Simulation summary

[r2SCAN+rVV10] ScSnTe3 (P2_1/m): energy above hull (E_hull) = 49 meV per atom, crystal binding energy relative to isolated atoms = 3.83 eV atom⁻¹, DOS at the Fermi level = 0.36 per eV per atom, bare linear specific-heat coefficient γb = 4.20 mJ/(mol K²), density ρ = 5.73 g/cm3, SOC-corrected formation energy = -0.785 eV atom⁻¹
[PET-OMAD-S (machine-learned potential)] SrTl2P2 (P63/mmc): lowest optical-branch frequency at the BZ center (negative for an imaginary mode) = 22.62 1/cm, mean coefficient of linear thermal expansion at room temperature = 14.77 ppm/°C, linear thermal expansivity normal to the c-axis at room temperature = 14.67 ppm/°C, linear thermal expansion coefficient parallel to the c axis at room temperature = 14.96 ppm/°C, Grüneisen constant γ at room temperature = 1.373, heat capacity Cp at room temperature = 120.75 J/(mol K)
[PBEsol+DMFT] AlNb8 (Fmmm): Sommerfeld parameter γ = 24.831 mJ/(mol K²)
[r2SCAN+rVV10] Zr21.3Hf15Ba3.2O30.3N30.3 glass (remark: a learned potential made the glass): vibrational entropy (300 K) = 2.49 k_B per atom, E_ZPE = 66.0 meV per atom
[r²SCAN] RhTi2Zr (Immm): energy above hull (E_hull) = 83 meV per atom, crystal binding energy relative to isolated atoms = 5.56 eV atom⁻¹, DOS at the Fermi level = 0.81 per eV per atom, bare linear specific-heat coefficient γb = 7.64 mJ/(mol K²), density ρ = 6.95 g/cm3
[PET-OMat, harmonic, at constant volume, on a structure that the potential relaxed and DFT didn't] As2Ti5 (Pmc2_1): harmonic heat capacity at 298 K by a learned potential = 159.6 J/(mol K)
[PBEsol+DMFT] CoTe5 (P2/m), at 2 GPa: Sommerfeld parameter γ = 10.260 mJ/(mol K²)
[r2SCAN, harmonic] ZnTi4N3 (Cmcm): r2SCAN first phonon gap ω_top/ω_bottom (no gap = 1) = 1.36, zero-point energy (r2SCAN) = 65.9 meV per atom, DFT (r2SCAN) vibrational entropy at T = 298 K = 145.6 J/(mol K), volumetric lattice heat capacity CV/V at 298 K from r2SCAN harmonic phonons = 2.893 MJ/(m³·K)
[r²SCAN] Pd2Zn3Zr (P6/mmm): energy above hull (E_hull) = 17 meV per atom, crystal binding energy relative to isolated atoms = 3.58 eV atom⁻¹, DOS at the Fermi level = 0.60 per eV per atom, bare linear specific-heat coefficient γb = 8.52 mJ/(mol K²), density ρ = 8.73 g/cm3
[r²SCAN] PdSn (Pnma): vibrational entropy at 50 K = 10.6 J/(mol K), vibrational entropy at 100 K = 31.6 J/(mol K), vibrational entropy at 200 K = 61.4 J/(mol K), vibrational entropy at 298 K = 80.2 J/(mol K), vibrational entropy at 600 K = 114.6 J/(mol K), vibrational entropy at 1000 K = 140.0 J/(mol K)
[PET-OMAD-S (machine-learned potential)] GaW3 (Pm-3n): lowest optical-branch frequency at the BZ center (negative for an imaginary mode) = 105.9 1/cm, mean coefficient of linear thermal expansion at room temperature = 6.870 ppm/°C, Grüneisen constant γ at room temperature = 2.003, heat capacity Cp at room temperature = 95.96 J/(mol K), entropy S at T = 298.15 K = 137.72 J/(mol K)
[r²SCAN] Mo4V5 (I4/mmm): energy above hull (E_hull) = 15 meV per atom, crystal binding energy relative to isolated atoms = 5.21 eV atom⁻¹, DOS at the Fermi level = 0.89 per eV per atom, bare linear specific-heat coefficient γb = 18.81 mJ/(mol K²), density ρ = 8.30 g/cm3
[r²SCAN] As3Sb3Sc10 (P-62m): energy above hull (E_hull) = 71 meV per atom, crystal binding energy relative to isolated atoms = 4.59 eV atom⁻¹, DOS at the Fermi level = 0.59 per eV per atom, bare linear specific-heat coefficient γb = 22.4 mJ/(mol K²), density ρ = 5.09 g/cm3, SOC-corrected formation energy = -1.060 eV atom⁻¹
[r²SCAN] Ge7Ni16Sc6 (Fm-3m): energy above hull (E_hull) = 0.0 meV per atom, crystal binding energy relative to isolated atoms = 4.94 eV atom⁻¹, DOS at the Fermi level = 0.66 per eV per atom, bare linear specific-heat coefficient γb = 45.2 mJ/(mol K²), density ρ = 7.40 g/cm3
[r²SCAN] delafossite AgLuO2: vibrational entropy at 50 K = 18.4 J/(mol K), vibrational entropy at 100 K = 43.2 J/(mol K), vibrational entropy at 200 K = 83.2 J/(mol K), vibrational entropy at 298 K = 114.0 J/(mol K), vibrational entropy at 600 K = 176.8 J/(mol K), vibrational entropy at 1000 K = 226.4 J/(mol K)
[r2SCAN+U] La2Mn3O9Sr (P-3c1): energy above hull (E_hull) = 0.0 meV per atom, DOS at the Fermi level = 0.07 per eV per atom, bare linear specific-heat coefficient γb = 2.6 mJ/(mol K²), density ρ = 6.38 g/cm3
[r2SCAN+rVV10] B23.4Mg7.8Al7.4Si2.5O58.9 glass (remark: a learned potential made the glass): vibrational entropy (300 K) = 1.61 k_B per atom, E_ZPE = 112 meV per atom
[r²SCAN] ErAgW2O8 (C2/m): constant-volume heat capacity at 50 K = 53 J/(mol K), constant-volume heat capacity at 100 K = 110 J/(mol K), constant-volume heat capacity at 200 K = 186 J/(mol K), constant-volume heat capacity at 298 K = 227 J/(mol K), constant-volume heat capacity at 600 K = 275 J/(mol K), constant-volume heat capacity at 1000 K = 289 J/(mol K)
[r²SCAN] RhTa3 (Pm-3n): lowest optical-branch frequency at the BZ center (negative for an imaginary mode) = 89.34 1/cm, mean coefficient of linear thermal expansion at room temperature = 5.503 ppm/°C, Grüneisen constant γ at room temperature = 1.660, heat capacity Cp at room temperature = 97.84 J/(mol K), entropy S at T = 298.15 K = 144.80 J/(mol K)
[r2SCAN+U] La11O26V4 (P-1): energy above hull (E_hull) = 0.0 meV per atom, DOS at the Fermi level = 0.22 per eV per atom, bare linear specific-heat coefficient γb = 21.3 mJ/(mol K²), density ρ = 5.43 g/cm3
[r²SCAN] Pd2PtAg2Au2 (C2/m): energy above hull (E_hull) = 39 meV per atom, crystal binding energy relative to isolated atoms = 3.85 eV atom⁻¹, DOS at the Fermi level = 0.44 per eV per atom, bare linear specific-heat coefficient γb = 7.28 mJ/(mol K²), density ρ = 14.82 g/cm3, SOC-corrected formation energy = -0.069 eV atom⁻¹
[PBEsol+DMFT] alpha-Sr2VO4 (I4/mmm), -1.5% biaxial strain in the (100) plane: Sommerfeld parameter γ = 30.135 mJ/(mol K²)
[r²SCAN] TaZr3 (Cmcm): energy above hull (E_hull) = 126 meV per atom, crystal binding energy relative to isolated atoms = 6.13 eV atom⁻¹, DOS at the Fermi level = 0.83 per eV per atom, bare linear specific-heat coefficient γb = 7.80 mJ/(mol K²), density ρ = 8.63 g/cm3, SOC-corrected formation energy = 0.123 eV atom⁻¹
[r²SCAN] H6RuYb2 (Fm-3m): constant-volume heat capacity at 50 K = 37.8 J/(mol K), constant-volume heat capacity at 100 K = 62.1 J/(mol K), constant-volume heat capacity at 200 K = 86.4 J/(mol K), constant-volume heat capacity at 298 K = 112.5 J/(mol K), constant-volume heat capacity at 600 K = 166.5 J/(mol K), constant-volume heat capacity at 1000 K = 197.1 J/(mol K)
[PBEsol+DMFT] BaO6RuTi (P-31m): Sommerfeld parameter γ = 10.323 mJ/(mol K²)
[r2SCAN+rVV10] Si15.9Ba14.7B11.3O47N11 glass (remark: a learned potential made the glass): vibrational entropy (300 K) = 2.31 k_B per atom, E_ZPE = 92.8 meV per atom
[PBEsol+DMFT] (100)-oriented CoLaNiP2 surface (I-4m2), 7.6 Å film: Sommerfeld parameter γ = 10.715 mJ/(mol K²)
[PBEsol+DMFT] fct CoPt, -0.75% biaxial strain in the (001) plane: Sommerfeld parameter γ = 34.84 mJ/(mol K²)
[r²SCAN] Ni6SiSn (P4/mmm): energy above hull (E_hull) = 15 meV per atom, crystal binding energy relative to isolated atoms = 4.75 eV atom⁻¹, DOS at the Fermi level = 0.48 per eV per atom, bare linear specific-heat coefficient γb = 9.04 mJ/(mol K²), density ρ = 9.03 g/cm3, SOC-corrected formation energy = -0.270 eV atom⁻¹
[r2SCAN, harmonic, at constant volume] LaVO4 (I41/a): constant-volume heat capacity at 298 K (r2SCAN, harmonic approximation) = 113.4 J/(mol K)
[r²SCAN] AlPd4Y (Cmmm): energy above hull (E_hull) = 86 meV per atom, crystal binding energy relative to isolated atoms = 4.87 eV atom⁻¹, DOS at the Fermi level = 0.31 per eV per atom, bare linear specific-heat coefficient γb = 4.44 mJ/(mol K²), density ρ = 8.64 g/cm3
[PBEsol+DMFT] MnNiSi2Sr (C2): Sommerfeld parameter γ = 22.565 mJ/(mol K²)